Computed values

Crystal, Theory, Result
YBO3(100)/MgH2(110) stack, r2SCAN+rVV10 with HSE06 band edges, Ev(YBO3) - Ev(MgH2) -1.93 eV; Ec(YBO3) - Ec(MgH2) 0.308 eV
Fd-3m Si(100) on I41/amd Mg2NF(001), r2SCAN+rVV10 with HSE06 band edges, Ev(Si) - Ev(Mg2NF) 1.93 eV; Ec(Si) - Ec(Mg2NF) -0.626 eV